Simulation summary

crystal  space group  theory  result
platinous sulfide  #84  HISS+SOC  unit-cell volume (Z = 8) 271.6 Å³
Mo2Si2O7  C2/m  r²SCANh  unit-cell volume 255.4 Å³; number of atoms in the cell 22; volume per atom 11.61 Å³
Li8Ge  #139  vdW-DF-C09  unit-cell volume 318.2 Å³; number of formula units Z 2
cubic antiperovskite SnCa3O  -  PBEsol  unit-cell volume 109.2 Å³; number of atoms in the cell 5
w-indium mononitride  -  PBE  unit-cell volume 64.37 Å³; number of atoms in the cell 4
SnPdAu2  #119  LDA  unit-cell volume 137.2 Å³; number of atoms in the cell 8; volume per atom 17.16 Å³
TiHf2O6  #139  PBEsol  unit-cell volume 181.8 Å³; number of atoms in the cell 18
Co2KN2  #140  r²SCAN+rVV10  unit-cell volume 328.8 Å³; number of formula units Z 4; volume per atom 16.44 Å³